| Formula | Space group | Method | Unit-cell volume [Å³] | Number of atoms in the cell |
|---|---|---|---|---|
| Pt3SiGe | Cmcm, orthorhombic | HISS | 306.3 | 20 |